Crystal; Space group; Functional; Lowest optical phonon at the zone centre (negative if imaginary) [cm⁻¹]
SrBi2O6; P-31m; vdW-DF-cx; 69.31
CdInPTe; R3m; PBEsol; 36.11